Simulation summary

formula & space group & method & remark & result \\
\hline
CsKCdO$_2$ & P2$_1$/c & r2SCAN & - & total spin moment 0.00 μB per formula unit \\
CoPdNi$_4$ & Pm & r2SCAN & another spin order may be lower & magnetic moment per formula unit 5.29 μB \\
sodium antimony disulfide (NaSbS$_2$) & Pm & r2SCAN+rVV10 & - & total magnetic moment per formula unit 0.00 μB \\
ZrCu$_4$In & F$\bar{4}$3m & r2SCAN & - & net moment 0.00 μB per formula unit \\
CeRh2Ge2 & I4/mmm & r2SCAN & - & net moment 0.00 μB per formula unit \\
AgBiF$_5$ & C2/c & r2SCAN+D4 & - & total spin moment 0.00 μB/formula unit \\
cobalt arsenate (Co$_3$(AsO$_4$)$_2$) & Cmce & r2SCAN+U & - & magnetic moment 0.00 μB per formula unit \\
Rb$_2$RhI$_2$Br$_4$ & Fmmm & r2SCAN+rVV10 & - & magnetic moment 0.96 μB/formula unit \\
HoPdGa4 & Cmcm & r2SCAN & 4f moments left out & magnetic moment 0.00 μB per formula unit \\
Cs$_2$WTe$_4$ & P2$_1$/m & r2SCAN+rVV10 & - & total spin moment 0.00 μB per formula unit \\
Ba$_2$Cu$_2$ThSe$_5$ & C2/m & rev-vdW-DF2 & - & net moment per formula unit 0.00 μB \\
MnCo$_7$ & P$\bar{6}$m2 & LDA & doubtful & net moment 5.84 μB/formula unit \\